Computed values

- Ag₂CdGeTe₄ in I4̄, tetragonal: MS-PBEl unit cell volume 515.2 Å³, number of formula units Z 2
- B2 YAu in Pm3̄m, cubic: PET-OMat-S (machine-learned potential) unit cell volume (2 atoms) 46.80 Å³
- cubic perovskite potassium germanium triiodide: r2SCAN unit cell volume (5 atoms) 203.1 Å³
- ThCr2Si2-type LaCo₂P₂: PBE unit cell volume (Z = 2) 161.1 Å³
- Na₃Tl in I4/mmm, tetragonal: r2SCAN unit cell volume (8 atoms) 233.2 Å³
- Li₂VI₄ in Cmmm, orthorhombic: r²SCAN+rVV10 unit cell volume (Z = 2) 408.5 Å³, volume per atom 29.18 Å³
- Mg₂Rh₅InSi₂ in P4/mbm, tetragonal: r2SCAN unit cell volume 305.4 Å³, number of atoms in the cell 20
- Sr2NiI6 in C2/m: r²SCAN+rVV10 unit cell volume 637.4 Å³, number of formula units Z 2, volume per atom 35.41 Å³
- Hg₂ZnSe₃ in C2, monoclinic: PBE unit cell volume 326.9 Å³, number of atoms in the cell 12
- C₆H₄BCl₃N₂Se in C2/m, monoclinic: HSE06+D3(BJ) unit cell volume 967.5 Å³, number of atoms in the cell 68
- NbN in I41md: r2SCAN unit cell volume (8 atoms) 86.95 Å³
- Ba₂ZrTiO₆ in Fm3̄m, cubic: PET-MAD-S 1.6+D3(BJ) (machine-learned potential) unit cell volume 544.1 Å³, number of formula units Z 4